Simulation summary

Formula; Space group; Functional; Remark; a-axis lattice thermal conductivity κ_lat at 300 K (r2SCAN+U, phonon BTE) [W/(m·K)]; r2SCAN+U phonon thermal conductivity in the b direction at 300 K from the Boltzmann transport equation [W/(m·K)]; κ_L along c at 300 K (r2SCAN+U, phonon BTE) [W/(m·K)]; Lattice thermal conductivity along the most conductive direction at 300 K (BTE, r2SCAN+U) [W/(m·K)]; Directionally averaged isotopically pure lattice thermal conductivity κ_lat at 300 K from the Boltzmann transport equation with r²SCAN+U [W/(m·K)]
NiHfF6; R-3; r2SCAN+U; without scattering by spins; 3.95; 3.95; 5.69; 5.69; 4.54
Cu2MoO5; C2/m; r2SCAN+U; without scattering by spins; 2.24; 1.44; 1.31; 3.35; 2.00
CaMnGeO4; Pnma; r2SCAN+U; without scattering by spins; 3.91; 5.78; 6.29; 6.29; 5.38